First-principles data

According to r2SCAN, trigonal Hg2 Mg1 O6 Zn3 [P3m1] (remark: without LO-TO splitting) has a highest-frequency Γ mode without LO–TO splitting of 596 cm^-1.
According to r2SCAN+rVV10 and r2SCAN, orthorhombic Ca2 Sr1 Te3 [Immm] has a strongest IR peak position of 143 cm^-1, an intensity of the strongest IR band of 441 km/mol, a total infrared intensity of 1387 km/mol and a maximum polar LO phonon wavenumber of 212 cm^-1.
According to r2SCAN, orthorhombic Mo2C has a 300 K resistivity of 8-nm-wide square nanowires from r2SCAN, corrected for spin-orbit interaction where applicable of 40.8 μΩ cm, a r2SCAN Drude scattering time τ of electrons at 300 K, including any SOC correction of 6.5 fs, a phonon-limited electrical resistivity at 77 K from the Ziman formula of 4.27 μΩ cm, a bare plasma frequency from the r2SCAN functional, after any correction for spin-orbit effects of 4.67 eV, a relative increase in electron-phonon resistivity with temperature at 300 K in r²SCAN (spin-orbit correction included, if any) of 0.396 % per K and a ρ_max/ρ_min over directions (r2SCAN, SOC-corrected where applicable) of 1.43.
At the r2SCAN level, the orthorhombic Ta3 W1 (010) surface [Cmcm] (Ta3 W1 termination above Ta3 W1) shows a direction-averaged surface stress (tensile positive) of 3.7 N/m.
At the MACE-MPA-0+D3(BJ) (machine-learned potential) level, ZnHg5Te6 [P31m] shows a polycrystalline transverse sound velocity of 1.304 km/s and a Debye temperature from elastic constants of 134.8 K.
According to r2SCAN+rVV10 with HSE06 band edges, CuPd(110) on LiTaO3(10−10) (lithium niobate structure) has a Schottky barrier Φ_n of 1.88 eV.
At the r2SCAN level, hexagonal Ga3 Ge2 Ir1 Mg3 [P-62m] shows a computed E_g of 0.00 eV.
According to r2SCAN+DMFT at 600 K with a fixed double counting, hexagonal ordered Zr0.5Ti0.5CrGe [P-62m] (double counting: fixed, bands: r2scan, kelvin: 600) has a spectral weight on magnetic ions normalised to the total at the poorer edge of the DMFT energy gap, assigned 0 if there is no gap or a broad band sets it of 0.00 %.
At the r2SCAN level, monoclinic Ge1 La1 Ru1 Si1 [P2_1/m] shows a B_0 of 119 GPa.
At the r2SCAN with HSE06 band edges level, C on O's site in BaSb2O6 [P-31m] (remark: further charges may be stable) shows a luminescence band width at 300 K for capture of a hole by the defect with charge 0 of 0.63 eV.
According to HSE06, O vacancy in SrV2O6 [C2/m] (site 4i at 0.02 0 0.68) (remark: further charges may be stable; The perfect crystal gains by a distortion that a defect or a carrier set off in another calculation, so it is probably unstable at 0 K, and these numbers are for the undistorted form) has an E(+2/+1) - E_VBM of 1.81 eV and an E_CBM - E(+2/+1) of 2.19 eV.
At the r2SCAN+rVV10 level, BaGa2HfCl8 [P2/m] shows a formation energy of -1.87 eV atom⁻¹.
At the r2SCAN+rVV10 level, the monoclinic Rh1 Sb1 Sr1 (001) surface [P2_1/c] (Sb termination above Sr) shows an outward relaxation of surface Sb atoms relative to the slab center of 0.41 Å.
According to HSE06, a calcium dopant on a silicon site in amorphous SiO2 (mean over sites) (remark: this method missed its lab check; a learned potential made the glass; HSE06 spreads holes too much in silica) has a vertical trap level above the valence band edge for q = -1 → 0 of 1.24 eV, an E_C − E_t, vertical transition -1 → 0 of 6.25 eV, a vertical trap level above the valence band edge for q = -1 → -2 of 5.68 eV, an E_C − E_t, vertical transition -1 → -2 of 1.81 eV, a vertical trap level above the valence band edge for q = -2 → -1 of 2.40 eV and an E_C − E_t, vertical transition -2 → -1 of 5.07 eV.
According to r2SCAN+rVV10, monoclinic Ir1 Pd1 Te4 [P2/m] has an absorption cross section per unit volume of a small sphere in water from 400 to 700 nm of 16 μm²/μm³ and an absorption cross section per unit volume of a small sphere in water from 700 to 1350 nm of 4.6 μm²/μm³.
At the r2SCAN+U level, triclinic Bi1 Cr1 Ni1 O5 [P-1] shows an electron effective mass along c of 1.2 m_0, a m_n* at 13° to the bc-plane normal of 4.4 m_0 and an effective mass of electrons normal to the (010) plane of 30 m_0.
At the r2SCAN+rVV10 level, trigonal Cl6 Cs1 Na1 Rh1 [P312] shows an energy above the ground-state hull of 104 meV atom⁻¹, a cohesive energy E_c of 3.11 eV atom⁻¹ and a density of 2.71 g/cc.
According to r2SCAN+rVV10 with HSE06 band edges, a vacancy on the sulfur sublattice in monoclinic ordered SiSe0.5S1.5 [Cm] (site 2a at 0.89 0 0.1) has a luminescence band width at 300 K for capture of a hole by the defect with charge -1 of 0.44 eV.
At the r2SCAN level, hexagonal Al1 Tm1 Zn1 [P6_3/mmc] shows a Drude plasma frequency of 5.00 eV, a root-mean-square Fermi velocity of 5.51 ×10⁵ m/s, a ρ_0 × λ of 12.1 ×10⁻¹⁶ Ω m², a smallest intraband plasma frequency of 4.89 eV, a maximum Drude plasma frequency of 5.06 eV and a ρλ along the most favorable axis of 11.4 ×10⁻¹⁶ Ω m².
According to HSE06+SOC, holes in orthorhombic F2 K1 O2 P1 [Pnma] (remark: The holes are so heavy that they may hop rather than move in bands, which the calculation assumes) has a peak τ-scaled power factor σS²/τ at 300 K of 9.4 ×10¹⁰ W/(m K² s), a peak τ-scaled power factor σS²/τ at 600 K of 9.2 ×10¹⁰ W/(m K² s) and a peak τ-scaled power factor σS²/τ at 900 K of 7.4 ×10¹⁰ W/(m K² s).
At the r2SCAN+rVV10 level, GeO [Pmn21] (at 600 K) shows a phononic part of the thermal conductivity for heat flow along the crystallographic a axis of 11 W/(m·K), a lattice contribution to the b-axis thermal conductivity of 1.5 W/(m·K) and a lattice thermal conductivity along the c axis of 5.1 W/(m·K).
At the r2SCAN+U+rVV10 level, tetragonal Br1 Cl2 Cr1 K1 [P4/mmm] shows an absorption cross section per unit volume of a small sphere in water from 400 to 700 nm of 1.2 μm²/μm³ and an absorption cross section per unit volume of a small sphere in water from 700 to 1350 nm of 27 μm²/μm³.
At the r2SCAN level, orthorhombic Cu1 Gd2 O4 [Cmce] (at 600 K) shows a κ_lat of 3.4 W/(m·K), a phonon thermal conductivity of the isotopically pure crystal of 3.4 W/(m·K), a lattice thermal conductivity at a grain size of 100 nm of 3.0 W/(m·K), a lattice component of thermal diffusivity of 1.1 mm²/s, a constant-volume heat capacity of 3.05 MJ/(m³ K) and a heat-capacity-weighted phonon–phonon linewidth in per cent of frequency of 5.4.
According to r2SCAN, trigonal B2 Ba1 Be2 F2 Mg1 O6 [P-3c1] has an in-plane (ab) hole effective mass of 2.7 m_0 and a hole effective mass along [001] of 8.5 m_0.
According to HSE06, rhombohedral Al2 Se3 [R-3c] has a computed E_g (direct) of 2.25 eV. Experiment gives Al2 Se3 (defect wurtzite, P63mc) a band gap of 3.1 eV (300 K).
At the r2SCAN level, tetragonal Al3 Co1 Cu2 [P4/mmm] shows a ρλ product along the least favorable axis of 19.6 ×10⁻¹⁶ Ω m² and a spin polarization P of the electric current of 29 %.
According to r2SCAN, the Mg 2p core level of MgCd3Te4 [P-43m] (reference: magnesium, in space group 194) has a binding energy with respect to the top of the valence band of 49.77 eV, a XPS binding energy shift of 0.27 eV, a core-level binding energy shift due to initial-state effects of -0.65 eV and a final-state contribution to the core-level shift of 0.93 eV.
According to r2SCAN, the tetragonal Cr2 Ge2 Th1 (103) surface [I4/mmm] (Cr termination above Ge) has a direction-averaged surface stress (tensile positive) of 1.1 N/m.
At the constrained RPA (on r2SCAN's bands without spin) level, Ru2O5 [C2/c] (bands: r2scan) shows a cRPA Hubbard U for the frontier d bands of 2.0 eV, a J_H (cRPA, frontier d bands) of 0.23 eV, a cRPA U/W ratio of the frontier d bands of 0.61 and a ratio (cost of electron transfer between two ions)/(orbital broadening by hopping) of 0.67.
At the r2SCAN+SOC level, electrons in cubic Ca2 F1 N1 [Fd-3m] shows a Seebeck coefficient α for a doping density of 1e+18/cm³ at 600 K of -494 μV K⁻¹, a Seebeck coefficient α for a doping density of 1e+19/cm³ at 600 K of -299 μV K⁻¹ and a Seebeck coefficient α for a doping density of 1e+20/cm³ at 600 K of -127 μV K⁻¹.
At the PBEsol level, CsLiZnTe2 [I-4m2] shows a formation energy of -0.87 eV atom⁻¹.
At the r2SCAN level, tetragonal Al1 Pt2 Sb1 Ti2 [I-42d] shows a powder d_eff of 62.5 pm/V, a maximum SHG coefficient d for parallel pump and harmonic polarizations of 85.4 pm/V and a Miller's ratio of 0.012 pm/V.